Task: estimate the r2SCAN meta-GGA result for HfZn2Ge (space group P4/mmm).
Answer: energy above the convex hull 37 meV/atom, cohesive energy 3.61 eV/atom, electronic DOS g(E_F) 0.34 per eV per atom, γ_band 3.20 mJ/(mol K²), theoretical density 9.87 g/cm^3 and formation enthalpy with spin-orbit coupling -0.309 eV/atom

Q: What does r2SCAN meta-GGA give for platinum(II) oxide (PtO) (space group P4₂/mmc, no. 131)?
A: The wavenumber of the lowest-lying optical phonon at the Brillouin zone centre (negative if imaginary) is 135.7 cm⁻¹, the mean linear thermal expansivity at 300 K is 4.602 ppm/°C, the α_⊥c(300 K) is 3.650 ppm/°C, the linear thermal expansion coefficient parallel to the c axis at 300 K is 6.506 ppm/°C, the Gruneisen gamma at 300 K is 1.173 and the isobaric heat capacity at 300 K is 37.94 J/(mol K).

Task: estimate the r2SCAN meta-GGA result for LaY2Ag3 (space group P4/mmm).
Answer: energy above the convex hull 5 meV/atom, cohesive energy 3.76 eV/atom, electronic DOS g(E_F) 0.68 per eV per atom, γ_band 9.60 mJ/(mol K²) and theoretical density 7.08 g/cm^3

Task: estimate the r2SCAN meta-GGA result for Ba5SrGa4 (space group C2/m).
Answer: energy above the convex hull 67 meV/atom, cohesive energy 2.67 eV/atom, electronic DOS g(E_F) 0.57 per eV per atom, γ_band 13.5 mJ/(mol K²) and theoretical density 4.05 g/cm^3